Formula  Space group  Functional  Remark  Result
BaPt2As2  P2_1/m, No. 11  r²SCAN  -  unit cell volume (10 atoms) 211.7 Å³
CsYO2  R-3m  r²SCAN  -  unit cell volume (hexagonal axes) 222.7 Å³; number of formula units Z 3; volume per atom 18.56 Å³
AlP  R-3m  GGA-PBE  -  unit cell volume (hexagonal axes, 12 atoms) 257.9 Å³
Y5S7  C2/m, No. 12  r²SCAN  -  unit cell volume (24 atoms) 549.8 Å³
SrIn2O4  Pnma  r2SCAN0  -  unit cell volume (Z = 4) 364.0 Å³
AgCrF7  P21/c  r2SCAN+U+rVV10  -  unit cell volume (Z = 4) 483.5 Å³
Pb3SnSe3Te  Amm2, No. 38  PET-MAD-S 1.6 (machine-learned potential)  -  unit cell volume 487.9 Å³; number of atoms in the cell 16
Zr2W3N5  P-6m2  SCAN  -  unit cell volume 109.2 Å³; number of formula units Z 1
KLiTe  P4/nmm, No. 129  r²SCAN  -  unit cell volume (Z = 2) 180.4 Å³
AlTiN  P3m1, No. 156  r²SCAN  -  unit cell volume 954.7 Å³; number of atoms in the cell 78
SrTa2O6  P4/mmm, No. 123  r²SCAN  -  unit cell volume 123.8 Å³; number of atoms in the cell 9; volume per atom 13.76 Å³
Au3Sb2  Ibam  r²SCAN  -  unit cell volume (Z = 4) 450.8 Å³
RbCaSbBr6  P312, No. 149  r2SCAN+rVV10  -  unit cell volume 337.1 Å³; number of atoms in the cell 9
Sr5MgIn4  P4/mmm  r²SCAN  -  unit cell volume (Z = 1) 340.4 Å³
pyrite-type PtP2  Pa-3, No. 205  GGA-PBE  -  unit cell volume (Z = 4) 190.7 Å³; volume per atom 15.89 Å³
NbW4Mo  P-1, No. 2  HSE  -  unit cell volume (Z = 1) 96.05 Å³
WVN  P3m1, No. 156  MACE-MPA-0 (machine-learned potential)  -  unit cell volume 34.21 Å³; number of atoms in the cell 3
ZnBr3Cl  P3112  r2SCAN+rVV10  -  unit cell volume (Z = 6) 927.3 Å³
Pt5AgSi  P4/mmm, No. 123  GGA-PBEsol  -  unit cell volume 107.5 Å³; number of formula units Z 1
Cu2CrInO4  C2/m, No. 12  GGA-PBEsol  not the ground state  unit cell volume 194.1 Å³; number of formula units Z 2
Nb2MoPd  P4/mmm  PET-MAD-S 1.6 (machine-learned potential)  -  unit cell volume (4 atoms) 66.78 Å³
BiCrO4  Cmcm, No. 63  r2SCAN+U  -  unit cell volume 362.6 Å³; number of atoms in the cell 24
monoclinic Cu2GeS3  Cc  PBE0  -  unit cell volume 446.6 Å³; number of formula units Z 4
orthorhombic FeSi2  -  optB86b-vdW  -  unit cell volume (Z = 16) 595.2 Å³